DFT results

With SevenNet-0+D3(BJ) (machine-learned potential), we obtain for Ga2SeS (P-6m2) a conventional cell volume of 183.0 Å³, a number of formula units Z of 2 and a volume per atom of 22.88 Å³.

Calculations on post-perovskite calcium iridate with SCAN yield a volume of the unit cell of 224.4 Å³, a number of atoms in the cell of 20 and a volume per atom of 11.22 Å³.